Calculations on K2HfH6 (P-62m) (+1.5% biaxial strain in the (0001) plane) with BLYP (remark: without LO-TO splitting) yield a highest Γ-point phonon frequency of 1356 1/cm. Calculations on GaAlSb$_{2}$ (No. 160) with PBEsol (remark: without LO-TO splitting) yield a highest Γ-point phonon frequency of 317 1/cm. With PET-MAD-S 1.6+D3(BJ) (machine-learned potential), we obtain for SrGaSiH (No. 156) (+2.4% equibiaxial strain in (10-10), other strain components zero) (remark: without LO-TO splitting) a highest Γ-point phonon frequency of 1082 1/cm. With HSE06, we obtain for TiIrCoAl (No. 216) (at 12 GPa) (remark: without LO-TO splitting) a highest Γ-point phonon frequency of 355 1/cm.